Simulation summary

crystal; space group; expt.; functional; result
CaMnO3; I4/mcm; -; r2SCAN; "mass density 4.64 g cm⁻³; decomposition energy ΔE_d (compound minus competing phases) 18 meV atom⁻¹; cohesive energy 5.37 eV atom⁻¹"
LiGd2MoO6; P-1; -; r2SCAN; "mass density 6.60 g cm⁻³; decomposition energy ΔE_d (compound minus competing phases) 61 meV atom⁻¹; cohesive energy 6.20 eV atom⁻¹"
Cs2BaEuI6; P31c; -; PBE; "mass density 3.71 g cm⁻³; decomposition energy ΔE_d (compound minus competing phases) 9 meV atom⁻¹; cohesive energy 2.98 eV atom⁻¹"
HTT La2NiO4; -; La2NiO4 (Fmmm): density = 7.02 g/cm³ (powder, 298 K, from literature cell parameters, X-ray density); PBE+U; mass density 6.86 g cm⁻³
Tl3AsSe3; R3m; density = 7.83 g/cm³; r2SCAN+rVV10; "mass density 7.63 g cm⁻³; decomposition energy ΔE_d (compound minus competing phases) -24 meV atom⁻¹; cohesive energy 2.97 eV atom⁻¹"
ScVW2B6; Amm2; -; r2SCAN; "mass density 9.37 g cm⁻³; cohesive energy 6.84 eV atom⁻¹; electronic density of states at the Fermi level N(E_F) 0.26 per eV per atom"
HgPt4S5; P2/c; -; r2SCAN+rVV10; "mass density 9.91 g cm⁻³; decomposition energy ΔE_d (compound minus competing phases) 19 meV atom⁻¹; cohesive energy 4.52 eV atom⁻¹"
HfAl2; I4/mmm; HfAl2 (P63/mmc): density = 7.532 g/cm³ (X-ray); PBEsol; "mass density 7.351 g cm⁻³; average distance from each atom to its closest neighbor 2.818 Å; lattice parameter along the a axis 3.058 Å; unit cell dimension c 11.23 Å; mean Hf-site bond distance (CN = 12) 2.955 Å"